{"compound": "Ir2RhSnY3Zn2", "space_group": "Amm2, #38", "method": "r²SCAN", "width of hyperbolic range [eV]": 0.00, "mean interband ε2 from 800 to 2500 nm": 46}
{"compound": "CoNi5", "space_group": "P4/mmm, #123", "method": "r²SCAN", "width of hyperbolic range [eV]": 0.00, "mean interband ε2 from 800 to 2500 nm": 33}
{"compound": "NbSc6Te2", "space_group": "P-62m, #189", "method": "r²SCAN", "width of hyperbolic range [eV]": 0.00, "mean interband ε2 from 800 to 2500 nm": 31}
{"compound": "MgAgInGa", "space_group": "R3m", "method": "r²SCAN", "width of hyperbolic range [eV]": 0.00, "mean interband ε2 from 800 to 2500 nm": 32}
{"compound": "Cu4InTi3", "space_group": "P4/mmm, #123", "method": "r²SCAN", "width of hyperbolic range [eV]": 0.00, "mean interband ε2 from 800 to 2500 nm": 32}
{"compound": "Al3Pd2Sm", "space_group": "P6/mmm, #191", "method": "r²SCAN", "width of hyperbolic range [eV]": 0.00, "mean interband ε2 from 800 to 2500 nm": 19}
{"compound": "BaCaPd10", "space_group": "Pmmm, #47", "method": "r²SCAN", "width of hyperbolic range [eV]": 0.00, "mean interband ε2 from 800 to 2500 nm": 37}
{"compound": "YCo3Zn2", "space_group": "P6/mmm", "method": "r²SCAN", "width of hyperbolic range [eV]": 0.00, "mean interband ε2 from 800 to 2500 nm": 38}
{"compound": "AgAl2La", "space_group": "R-3m, #166", "method": "r²SCAN", "width of hyperbolic range [eV]": 0.00, "mean interband ε2 from 800 to 2500 nm": 38}
{"compound": "Bi2SeY3", "space_group": "Immm, #71", "method": "r2SCAN+rVV10", "width of hyperbolic range [eV]": 0.00, "mean interband ε2 from 800 to 2500 nm": 3.8}
{"compound": "Y3Rh2Zn9", "space_group": "Immm", "method": "r²SCAN", "width of hyperbolic range [eV]": 0.00, "mean interband ε2 from 800 to 2500 nm": 48}
{"compound": "AgHf2Zn6", "space_group": "P6/mmm, #191", "method": "r²SCAN", "width of hyperbolic range [eV]": 0.00, "mean interband ε2 from 800 to 2500 nm": 33}